{"compound": "Zr₂MoC₂", "space_group": "P-6m2", "method": "PET-OMAD-S (machine-learned potential)", "volume of the conventional unit cell [Å³]": 141.6, "number of atoms in the cell": 10}
{"compound": "CoNiPd₂Si₈", "space_group": "Pmmm", "method": "DFT (PBEsol)", "volume of the conventional unit cell [Å³]": 169.9, "number of formula units Z": 1}
{"compound": "Ti₃Ge", "space_group": "I4/mmm", "method": "HSE06 hybrid DFT", "volume of the conventional unit cell (Z = 2) [Å³]": 127.9}
{"compound": "Cs₂CaPuCl₆", "space_group": "Fm-3m", "method": "r2SCAN+U", "volume of the conventional unit cell [Å³]": 1356, "number of formula units Z": 4}
{"compound": "RhCu7", "space_group": "Fm-3m", "method": "HSE06 hybrid DFT", "volume of the conventional unit cell (32 atoms) [Å³]": 391.4}
{"compound": "Ba₂ScBiO₆", "space_group": "R-3", "method": "HSE06 hybrid DFT", "remark": "doubtful", "volume of the conventional unit cell (hexagonal axes, Z = 3) [Å³]": 437.3}
{"compound": "LuInOS", "space_group": "Cmme", "method": "r2SCAN+D3(BJ)", "volume of the conventional unit cell (Z = 4) [Å³]": 302.1}
{"compound": "CsKH₂Cl₄", "space_group": "I422", "method": "SevenNet-0+D3(BJ) (machine-learned potential)", "volume of the conventional unit cell [Å³]": 418.5, "number of atoms in the cell": 16}
{"compound": "Ti5Mo4Al", "space_group": "P4/mmm", "method": "DFT (PBEsol)", "volume of the conventional unit cell [Å³]": 154.9, "number of atoms in the cell": 10}
{"compound": "Zr₄V₃CrAs₄", "space_group": "Pm", "method": "DFT (PBEsol)", "volume of the conventional unit cell [Å³]": 191.5, "number of formula units Z": 1}
{"compound": "fluorite-type cobalt disilicide", "space_group": "Fm-3m", "method": "r2SCAN meta-GGA", "volume of the conventional unit cell (Z = 4) [Å³]": 150.1}
{"compound": "rock-salt NaCl", "space_group": "Fm-3m", "method": "DFT (PBE)", "volume of the conventional unit cell (Z = 4) [Å³]": 187.4, "volume per atom [Å³]": 23.43}
{"compound": "Zr₂SiGeO₈", "space_group": "Pmmm", "method": "rigid-ion Morse (force field)", "volume of the conventional unit cell [Å³]": 131.9, "number of formula units Z": 1}
{"compound": "Hf2SnO5", "space_group": "P-1", "method": "r2SCAN meta-GGA", "volume of the conventional unit cell [Å³]": 210.6, "number of formula units Z": 2}
{"compound": "CHOF₃", "space_group": "Cmc2₁", "method": "r2SCAN+rVV10", "volume of the conventional unit cell (Z = 4) [Å³]": 250.1}
{"compound": "Sc₅AlN₆", "space_group": "C2/m", "method": "r2SCAN meta-GGA", "volume of the conventional unit cell [Å³]": 261.7, "number of atoms in the cell": 24}